DFT results

| Crystal | Space group | Theory | Result |
|---|---|---|---|
| SnCdCuO$_4$ | Imma | DFT (r2SCAN) | electron density of states mass 0.28 m_e; effective density of conduction states at 300 K 3.6e+18 per cm³; distance to the next conduction band of its spin 0.48 eV; hole mass 4.9 m_e; hole density of states mass 6.7 m_e; effective density of valence states at 300 K 4.4e+20 per cm³ |
| V$_2$Ni$_3$Se$_8$ | Pbam | DFT (r2SCAN) | distance to the next valence band 0.00 eV |
| PdBaGe | P2$_1$3 | DFT (r2SCAN) | mean Bader charge (Ba) 1.25 e; mean Bader charge (Pd) -0.89 e; mean Bader charge (Ge) -0.36 e |
| WNbSiP | Imm2 | r2SCAN+D3(BJ)-ATM | volume 15 Å³/atom |
| CdPtSc$_4$ | F-43m | DFT (r2SCAN) | bulk modulus 79 GPa |
| Zr$_5$Te | C2/m | DFT (r2SCAN) | plasma frequency 3.37 eV; rms Fermi velocity 3.33 ×10⁵ m/s; resistivity times mean free path 15.4 ×10⁻¹⁶ Ω m²; lowest plasma frequency 2.96 eV; highest plasma frequency 3.55 eV; resistivity times mean free path along best axis 13.4 ×10⁻¹⁶ Ω m² |
| Ca4Cu2Zn3 | C2/m | DFT (r2SCAN) | elastic constant (C44) 20.0 GPa; elastic constant (C55) 18.5 GPa; elastic constant (C66) 31.8 GPa; elastic constant (C15) -3.2 GPa; elastic constant (C25) -2.8 GPa; elastic constant (C35) 7.3 GPa |
| Sr2FeN2 | C2/m | r2SCAN and HSE06 | highest polar longitudinal frequency 674 cm-1 |